Computed values

In the lab, NaS2 (I-42d) shows a formation enthalpy of -49.2 kcal/mol (298 K). With r2SCAN meta-GGA, we obtain for NaS$_2$ (sodium tetrasulfide) (space group I$\bar{4}$2d) a formation energy of -0.71 eV per atom.
Calculations on Co1 Pd1 Sc2 (space group P4/mmm) with r2SCAN meta-GGA yield a formation energy of -0.64 eV per atom.
When RbCl (Fm-3m) is measured, the formation enthalpy is -435.4 kJ/mol (298 K). With DFT (PBEsol), we obtain for rock-salt rubidium chloride (space group Fm$\bar{3}$m) a formation energy of -1.98 eV per atom.
Calculations on chalcopyrite MgSiP2 (space group I-42d) with DFT-LDA yield a formation energy of -0.43 eV per atom.
Calculations on As1 Ca6 I3 N2 (space group C2/m) with r²SCAN+rVV10 yield a formation energy of -1.47 eV per atom.
Calculations on Cl2 Co1 H2 Mg1 O2 (space group P3m1) with r²SCAN+U+rVV10 yield a formation energy of -1.59 eV per atom.
Calculations on Ge3 Nb2 Zr3 (space group P6$_3$/mcm) with r²SCAN+rVV10 yield a formation energy of -0.83 eV per atom.
Calculations on Cu4 Pd2 Sr3 (space group C2/m) with r2SCAN meta-GGA yield a formation energy of -0.26 eV per atom.